First-principles data

* CoFeTaSi in No. 216: rVV10 magnetic moment 1.99 μB per formula unit
* V2Si4O13 in No. 5: r2SCAN+U magnetic moment 0.00 μB per formula unit